Simulation summary

Formula, Space group, Case, Method, Result
4H-tin(IV) sulfide, -, "freestanding sheet, 3L", PBE+D3(BJ), cleavage energy 0.33 J/m²
AsGa3P2, P3m1, -, PET-OMAD-S (machine-learned potential), elastic stiffness coefficient c44 38.07 GPa; Voigt-Reuss-Hill Poisson ratio ν_VRH 0.255; empirical Vickers hardness estimate 6.469 GPa; longitudinal acoustic velocity (polycrystalline average) 5.340 km/s; transverse wave speed c_T in a polycrystalline solid 3.061 km/s; elastic-constant Debye temperature T_D 367.3 K